{"compound": "(112̄2) Sc₃Mg₂Pd₃ surface", "space_group": "P6₃/mcm, hexagonal", "method": "r2SCAN", "work function φ [eV]": 3.62}